At the r²SCAN+rVV10 level, triclinic C18H14AuCl2PSe [#2] shows a nearest-neighbour C–H distance of 1.08 Å, a shortest C–C distance of 1.39 Å, a nearest-neighbour C–P distance of 1.78 Å, a nearest-neighbour Au–C distance of 2.04 Å, a nearest-neighbour P–Se distance of 2.19 Å and a nearest-neighbour Au–Cl distance of 2.35 Å.